Simulation summary

compound	space group	case	experiment	method	remark	result
La2Co2Te	P63/mmc, #194	-	-	r2SCAN	-	reflectivity at 450 nm 43 %; reflectivity at 550 nm 44 %; reflectivity at 633 nm 44 %; reflectivity at 650 nm 44 %
AsOF	Cc	-	-	r2SCAN+rVV10	-	mean vibrational wavenumber of the As sublattice 227 cm^-1; mean vibrational wavenumber of the O sublattice 461 cm^-1; mean vibrational wavenumber of the F sublattice 265 cm^-1
Sr2RhTaO6	I4/m, #87	-	-	r2SCAN with spin–orbit coupling	The undoped crystal's own electrons and holes change the coefficient by 10 μV/K or more up to 10¹⁸ per cm³ at 900 K, and the second set's often at heavier doping and lower temperature too. Those values hang on the gap, and on giving electrons and holes the same relaxation time. r2SCAN usually makes a gap too narrow. HSE06 gives these bands a gap of 2.99 eV	undoped Seebeck coefficient at 900 K -647 uV/K
MgAgAs-type TiPtGe	-	-	-	GW (G0W0@HSE06)	-	calculated direct gap E_g,dir 2.366 eV
ZnIn2Te3S	P1, #1	-	-	r2SCAN and r2SCAN+rVV10	-	static dielectric constant ε_0 11
ZnB3O4(OH)3(010) slab	P21/c, #14	top layer B, then OH, from the bulk band edges	-	r2SCAN	-	E_vac − E_CBM 1.7 eV
Rb2FeF5	Pnma	-	-	r2SCAN+U	-	ΔE_f -2.9 eV atom⁻¹
chalcopyrite CuGaSe2	-	at 2 GPa	CuGaSe2 (chalcopyrite, I-42d) at ambient pressure: highest zone-centre phonon 273 cm⁻¹ (single crystal, E mode, Raman)	PBEsol	without LO-TO splitting	highest optical phonon frequency at Γ 254 cm^-1
Na2Au	I4/mcm, #140	-	-	r2SCAN	-	Au 5d partial density of states at the Fermi level per eV per Au atom 0.046
GeBr4	P21/c	-	-	r2SCAN+rVV10	-	ΔE_f -0.7 eV atom⁻¹
melt-quenched amorphous Mn0.71B0.29	-	-	-	r2SCAN	a learned potential made the glass	mass density ρ_m 6.23 g/cm3
SnO2	P3221	-	SnO2 (tetragonal, P42/mnm): band gap 3.54 eV (300 K)	LDA+U	-	calculated direct gap E_g,dir 1.248 eV
Ba2PdGe3	Fmmm, #69	-	-	r2SCAN	-	ε″ (interband, 3 eV) 11; ε″ (interband, 5 eV) 6.9
LiMgPdSn-type MnFeCoGa	-	+0.75% biaxial strain in the (001) plane	-	PBEsol	-	volume 11 Å³ per atom
CdBr2 on Mo0.5W0.5S2	-	-	-	HSE06 with r2SCAN's spin-orbit shift	-	calculated E_g(Mo0.5W0.5S2) 2.05 eV; calculated E_g(CdBr2) 4.38 eV
WC-type HfN	-	-	-	r2SCAN	-	transport spin polarisation P_t (negative for minority spin) 0.00 %; lowest plasma frequency ω_p along any direction 0.50 eV; highest Drude plasma frequency along any direction 0.90 eV; bulk resistivity times mean free path, ρ_0λ 239.0 10⁻¹⁶ Ω m²; resistivity–mean free path product along the most favorable axis 153.7 10⁻¹⁶ Ω m²; ρ × λ (worst-case axis) 330.9 10⁻¹⁶ Ω m²
Sc5Si3 on a SiGe (110) substrate	-	-	-	r2SCAN	-	areal energy density of the interface 0.54 J/m²
CsLuTe2	P63/mmc, #194	-	-	r2SCAN with spin–orbit coupling	-	VB spin splitting 0.00 meV; α (VB spin splitting) 0.00 eV Å; conduction band spin-splitting energy 0.00 meV; SOC-induced spin-splitting parameter α (conduction band) 0.00 eV Å
cubic HoAs (100) on cubic Cu (110), coincidence cell 4	-	-	-	r2SCAN+rVV10	-	ideal work of separation 1.82 J/m²; shortest nearest-neighbour distance across the interface 2.31 angstrom; contact potential difference -0.571 eV
Sn7Se2Te5	C2/m, #12	+3% shear strain between [100] and [010]	-	PBEsol	without LO-TO splitting	highest optical phonon frequency at Γ 133 cm^-1
TiTaMo2O6	R3, #146	-	-	WC	-	near-Fermi-level density of states (DOS, window half-width ≈ 0.2 eV) 0.724 states/eV per atom
Ga4AlP4Sb	Imm2, #44	-1% biaxial strain in the (001) plane	-	TASK	-	calculated energy band gap 1.3 eV
Mg2VWO6	P21/c, #14	-	-	r2SCAN+U	-	11 component of the elastic stiffness tensor in Voigt notation 288 GPa; 12 component of the elastic stiffness tensor in Voigt notation 147 GPa; 13 component of the elastic stiffness tensor in Voigt notation 97.8 GPa; 22 component of the elastic stiffness tensor in Voigt notation 386 GPa; 23 component of the elastic stiffness tensor in Voigt notation 116 GPa; 33 component of the elastic stiffness tensor in Voigt notation 317 GPa
BaTl2Te4	Cccm, #66	-	-	rev-vdW-DF2	-	volume 39 Å³ per atom